First-principles data

Formula, Space group, Method, Bulk modulus [GPa]
InBaF5, C2/c, r2SCAN, 54.7
C3H14FInN2O6P2, P-1, r2SCAN+rVV10, 27.7